compound	symmetry	theory	result
CaPd2Cd2	I4/mmm	r²SCAN	C* 9; L* 84; color coordinate a* 0.00; b* value 9; smallest principal plasma frequency ħω_p 5.29 eV
B1 hafnium nitride	-	r²SCAN	λ 0.968; mean free path le of conduction electrons at 300 K 4.324 nm